First-principles data

crystal	space group	theory	remark	result
MnV2WO8	No. 65	DFT-r2SCAN	-	conventional cell volume (24 atoms) 251.3 Å³; volume per atom 10.47 Å³
In3AsSb2	No. 119	DFT-PBEsol	-	cell volume V 385.6 Å³; number of formula units Z 2
cubic silicon nitride	-	r2SCAN+rVV10	-	unit cell volume 460.9 Å³; number of atoms in the cell 56
SrMn2Co2Al2Sn2	P4mm	DFT-r2SCAN	-	unit cell volume 166.1 Å³; number of atoms in the cell 9; volume per atom 18.46 Å³
half-Heusler HfNiSi	-	PET-OMat-S+D3(BJ) (machine-learned potential)	-	conventional cell volume 186.6 Å³; number of formula units Z 4
Hg4SnSe5	No. 166	DFT-PBEsol	-	unit cell volume (hexagonal axes) 705.0 Å³; number of formula units Z 3
AgSb	No. 225	PET-OMAD-S (machine-learned potential)	-	volume of the unit cell (8 atoms) 181.0 Å³
HfSnO4	No. 65	MACE-MPA-0 (machine-learned potential)	-	unit cell volume (Z = 2) 152.3 Å³
LiZn2Sb	No. 225	DFT-r2SCAN	-	unit cell volume 306.1 Å³; number of atoms in the cell 16
ScAlSi	No. 109	SevenNet-l3i5 (machine-learned potential)	-	cell volume V 221.0 Å³; number of atoms in the cell 12
CaAlVO5	P3121	PBE+U	-	unit-cell volume 344.4 Å³; number of atoms in the cell 24; volume per atom 14.35 Å³
A15 Ta3Si	Pm-3n	MACE-MPA-0 (machine-learned potential)	-	cell volume V (8 atoms) 129.8 Å³
Zn2Si2As3P	No. 5	DFT-PBEsol	-	unit cell volume 330.8 Å³; number of atoms in the cell 16
TaGeW2Si2	Amm2	DFT-PBEsol	-	cell volume V (Z = 2) 178.6 Å³
W3MoS8	P-6m2	GFN1-xTB (tight binding)	doubtful: it relaxed to a cell whose proportions differ from the given one's by over 8%	unit-cell volume 205.7 Å³; number of formula units Z 1
WPS5	No. 15	DFT-HSE06	-	unit cell volume (Z = 4) 602.9 Å³